Calculated properties

[r²SCAN] eta-AuSn4 [Ccce]: volume of the unit cell (20 atoms) = 510.1 Å³
[r²SCAN+SOC] LiCu2SbS4 [I-42m]: volume of the unit cell = 321.4 Å³, number of atoms in the cell = 16, volume per atom = 20.09 Å³
[r²SCAN] Cu5Zn3Al3 [P3m1]: volume of the unit cell (Z = 1) = 147.5 Å³
[PET-OMat-S (machine-learned potential)] Mg2CoPtSb2 [P-4m2]: volume of the unit cell (6 atoms) = 120.0 Å³, volume per atom = 19.99 Å³